formula	space group	method	remark	result
PtAg3	Pm-3m, No. 221	TM	-	unit-cell volume 64.97 Å³; number of formula units Z 1
SnGeSi2O8	Pm, No. 6	r2SCAN meta-GGA	-	cell volume (12 atoms) 110.7 Å³
chromium(III) oxychloride	Pmmn, No. 59	SCAN	-	unit cell volume (6 atoms) 97.44 Å³
Pb2PtMoCl12	C2/m	GGA-PBE	-	unit-cell volume 1015 Å³; number of formula units Z 2
PbNaO2	P4/mmm	GGA-PBE	-	unit-cell volume 57.05 Å³; number of atoms in the cell 4
MnCoSSe	P-6m2, No. 187	MACE-MPA-0 (machine-learned potential)	-	cell volume V (16 atoms) 254.3 Å³
CrRu3Al2	Cmmm, No. 65	MACE-MPA-0 (machine-learned potential)	-	cell volume V 322.6 Å³; number of formula units Z 4
C7H8N4S	P21	r2SCAN+D3(BJ)	-	unit-cell volume (40 atoms) 397.8 Å³
Ti4MoCu3	P4mm, No. 99	revTPSS	-	unit cell volume (Z = 1) 114.6 Å³; volume per atom 14.33 Å³
cubic lanthanum aluminate	-	SevenNet-0 (machine-learned potential)	-	unit cell volume 55.36 Å³; number of atoms in the cell 5
Mn5Ga2Sn	I-4m2, No. 119	GGA-PBEsol	not the ground state	conventional cell volume (16 atoms) 211.4 Å³; volume per atom 13.21 Å³
TiSiC2	R3m	GGA-PBE	-	volume of the conventional unit cell (hexagonal axes) 142.2 Å³; number of formula units Z 3; volume per atom 11.85 Å³
ScCoTiSi2	C2/m, No. 12	GGA-PBEsol	-	cell volume V (Z = 4) 290.9 Å³
AuTa2F12	P-1, No. 2	r2SCAN+rVV10	-	unit cell volume (15 atoms) 212.7 Å³
MgBP3O10	C2, No. 5	HSE06 hybrid DFT	-	cell volume V 363.3 Å³; number of atoms in the cell 30
HfRu2Si2	I4/mmm, No. 139	r2SCAN meta-GGA	-	conventional cell volume (10 atoms) 153.3 Å³; volume per atom 15.33 Å³
NiFe8Pt3	P2/m, No. 10	HISS	-	cell volume 165.4 Å³; number of atoms in the cell 12
Hf2ZrLiN	P4/mmm, No. 123	r2SCAN-L	-	volume of the conventional unit cell (5 atoms) 87.27 Å³
Ba2Pt9Al16	Immm, No. 71	r2SCAN meta-GGA	-	unit cell volume 943.4 Å³; number of atoms in the cell 54
double perovskite Ca2LaTaO6	-	GGA-PBEsol	-	volume of the conventional unit cell (Z = 2) 275.5 Å³; volume per atom 13.77 Å³
Rh	Fm-3m	WC	-	volume of the unit cell 54.63 Å³; number of atoms in the cell 4
Ba3ScRhBi4	C2/m, No. 12	r2SCAN meta-GGA	-	cell volume (Z = 8) 2472 Å³
FeRh2Pt	I-4m2, No. 119	r2SCAN meta-GGA	-	cell volume V (8 atoms) 111.3 Å³; volume per atom 13.91 Å³
Pb2CdMn2Se3Br4	C2/m, No. 12	r2SCAN+U+rVV10	-	unit cell volume 632.2 Å³; number of formula units Z 2; volume per atom 26.34 Å³